First-principles data

According to DFT-HSE06, Rb2AgAsCl6 (Fm-3m) has a unit cell volume (40 atoms) of 1124 Å³.

At the optB88-vdW level, cesium triborate (CsB3O5) (P2_12_12_1) shows a volume of the unit cell of 484.2 Å³, a number of atoms in the cell of 36 and a volume per atom of 13.45 Å³.

According to DFT-r2SCAN, L12 zirconium trialuminide has a volume of the conventional unit cell (4 atoms) of 68.08 Å³.

According to DFT-PBEsol, Ag3CuNi2Sn2 (Pm) has a cell volume of 123.3 Å³, a number of formula units Z of 1 and a volume per atom of 15.41 Å³.

According to DFT-r2SCAN, HfZnIn (P63/mmc) has a unit cell volume (Z = 2) of 113.8 Å³.

At the vdW-DF-cx level, fluorite-type platinum dialuminide shows a unit cell volume of 206.5 Å³ and a number of formula units Z of 4.

At the DFT (LDA) level, GaAl3O6 (R3) shows a unit cell volume (hexagonal axes) of 258.4 Å³ and a number of formula units Z of 3.

According to DFT-r2SCAN, Cd4SeTe3 (Amm2) has a unit-cell volume (16 atoms) of 537.3 Å³.

At the DFT-PBEsol level, In4SbAs3 (P-43m) shows a unit-cell volume (8 atoms) of 238.6 Å³.

At the DFT-PBEsol level, NbIrCo2 (P4/mmm) shows a volume of the unit cell (4 atoms) of 50.68 Å³.

At the DFT-HSE06 level, Li2BaSnO4 (I-42m) shows a conventional cell volume (16 atoms) of 223.9 Å³ and a volume per atom of 14.00 Å³.

According to r2SCAN+U+rVV10, scacchite (manganese chloride) (R-3m) has a cell volume (hexagonal axes) of 205.7 Å³, a number of formula units Z of 3 and a volume per atom of 22.86 Å³.

At the MACE-MPA-0+D3(BJ) (machine-learned potential) level, Mg2Zn5O7 (R3m) shows a unit-cell volume (hexagonal axes) of 507.9 Å³ and a number of formula units Z of 3.

According to r2SCAN+rVV10, RuIrF8 (C2) has a unit cell volume of 248.2 Å³, a number of atoms in the cell of 20 and a volume per atom of 12.41 Å³.

According to DFT-PBE, HgAg3 (Pm-3m) has a cell volume V (Z = 1) of 75.18 Å³ and a volume per atom of 18.79 Å³.

According to DFT-r2SCAN, V2Mn3Ge (P-3m1) has a volume of the unit cell of 81.60 Å³ and a number of atoms in the cell of 6.